Simulation summary

Within PET-OMat-S (machine-learned potential), Pt₂HfGe₂ (space group I4/mmm, No. 139) (remark: doubtful: it relaxed to a cell whose proportions differ from the given one's by over 8%) is found to have a volume of the conventional unit cell of 179.2 Å³ and a number of atoms in the cell of 10.
Na₄Si₃B₃O₁₂I (space group P4̄3n, No. 218) was studied in r2SCAN+rVV10, where its cell volume equals 594.3 Å³, its number of atoms in the cell equals 46 and its volume per atom equals 12.92 Å³.
Within r²SCAN, PbSnSSe (space group P2₁/m, No. 11) is found to have a cell volume V of 220.0 Å³, a number of atoms in the cell of 8 and a volume per atom of 27.50 Å³.
LiYNiSn (space group F4̄3m, No. 216) was studied in r2SCAN+rVV10, where its cell volume (16 atoms) equals 274.7 Å³ and its volume per atom equals 17.17 Å³.
Cs₂Te (space group Fm3̄m, No. 225) was studied in r2SCAN+rVV10, where its volume of the unit cell (Z = 4) equals 695.5 Å³ and its volume per atom equals 57.96 Å³.
Mg₂InAl₃O₈ (space group R3̄m, No. 166) was studied in PET-OMat-S (machine-learned potential), where its unit cell volume (hexagonal axes) equals 445.9 Å³ and its number of formula units Z equals 3.
Within SG4, CsRb₂TlCl₆ (space group R3, No. 146) is found to have a volume of the unit cell (hexagonal axes) of 1125 Å³ and a number of atoms in the cell of 30.
BiAsS₃ (space group Pnma, No. 62) was studied in r2SCAN+rVV10, where its conventional cell volume equals 495.6 Å³ and its number of formula units Z equals 4.